First-principles data

compound; space group; functional; coefficient of the T-linear term in the electronic heat capacity [mJ/(mol K²)]
VRhCoNi; Pmmm; PBEsol+DMFT; 19.156